r2SCAN meta-GGA run on V2Ga5 [No. 127] finished: shear modulus = 85 GPa, Young's modulus = 201 GPa